First-principles data

CuIrGe4 in I4/mcm / r²SCAN / conventional cell volume (Z = 4) 380.6 Å³
niobium dioxide in I4/mmm / r²SCANh / unit cell volume (36 atoms) 479.5 Å³
Ru4B in P6_3/mmc / r²SCAN / cell volume V 121.7 Å³ / number of atoms in the cell 10
α-rubidium azide / r²SCAN / unit-cell volume 298.2 Å³ / number of atoms in the cell 16
ZnLa in Pm-3m / r²SCAN / conventional cell volume 52.89 Å³ / number of formula units Z 1
Ru3Mo2Co in P-6m2 / r²SCAN / unit-cell volume (Z = 1) 83.43 Å³
GaAlSc3N5 in Cm / PET-OMat-S (machine-learned potential) / conventional cell volume 213.1 Å³ / number of formula units Z 2
SiBiSe3 in P-31m / PET-OMAD-S+D3(BJ) (machine-learned potential) / cell volume V (Z = 2) 247.8 Å³
NiPtCu2 in I4/mmm / r²SCAN / volume of the conventional unit cell 97.95 Å³ / number of formula units Z 2
GaIn2AsSb2 in P3m1 / r²SCAN+D4 / unit cell volume (6 atoms) 183.0 Å³
wurtzite AlAs in P63mc / r²SCAN+rVV10 / unit cell volume 90.68 Å³ / number of formula units Z 2 / volume per atom 22.67 Å³
RuAl2 in I4/mmm / GGA-PBEsol / unit cell volume (6 atoms) 82.08 Å³ / volume per atom 13.68 Å³
AlBNP in P3m1 / r²SCAN / cell volume V (4 atoms) 45.80 Å³ / volume per atom 11.45 Å³
B4As3P in Pmn2_1 / r²SCAN / unit cell volume 210.2 Å³ / number of atoms in the cell 16
In3BP2As2 in Amm2 / PET-MAD-S 1.6 (machine-learned potential) / conventional cell volume 368.2 Å³ / number of formula units Z 2
CuLi5N2 in P6/mmm / r²SCAN / unit cell volume 86.16 Å³ / number of atoms in the cell 8
Ru2LuSb in Fm-3m / r²SCAN / unit cell volume (Z = 4) 270.4 Å³ / volume per atom 16.90 Å³
LaRbAsCl in R3m / PET-OMAD-S (machine-learned potential) / conventional cell volume (hexagonal axes) 390.3 Å³ / number of atoms in the cell 12
Pt12GaGeSn2 in I4/mmm / GGA-PBE / volume of the conventional unit cell 514.7 Å³ / number of formula units Z 2 / volume per atom 16.09 Å³
kieserite-type MgSeO4·H2O / r²SCAN / conventional cell volume (Z = 4) 386.6 Å³
MgNbN2 in R-3m / r²SCAN / unit-cell volume (hexagonal axes) 125.2 Å³ / number of formula units Z 3 / volume per atom 10.43 Å³
Ni2In-type AlZr2 / GGA-PBEsol / cell volume 119.8 Å³ / number of atoms in the cell 6
NbHf4C5 in I4/m / r²SCAN / unit cell volume 244.0 Å³ / number of formula units Z 2
B3P2N in Cmcm / LDA / unit cell volume 307.1 Å³ / number of atoms in the cell 24
Pt2Mo in Immm / GGA-PBE / unit cell volume 92.29 Å³ / number of atoms in the cell 6 / volume per atom 15.38 Å³
C12H15N5O8 in P-1 / r²SCAN+rVV10 / unit cell volume (80 atoms) 698.4 Å³ / volume per atom 8.730 Å³
cadmium gallate in Imma / HISS / volume of the unit cell 311.8 Å³ / number of formula units Z 4 / volume per atom 11.14 Å³
TaZrAl in Cmme / GGA-PBEsol / unit cell volume (Z = 4) 222.9 Å³ / volume per atom 18.58 Å³
MgLa2O4 in I4/mmm / r²SCAN / volume of the conventional unit cell (Z = 2) 189.8 Å³ / volume per atom 13.56 Å³
PtPd2Sc3Gd3 in P-62m / r²SCAN / unit-cell volume (9 atoms) 208.6 Å³ / volume per atom 23.18 Å³
AlSc3N4 in Cmmm / GGA-PBEsol / cell volume V 167.7 Å³ / number of formula units Z 2 / volume per atom 10.48 Å³
Sc6SbAs2Se3 in C2/m / r²SCAN / unit cell volume (Z = 2) 511.9 Å³ / volume per atom 21.33 Å³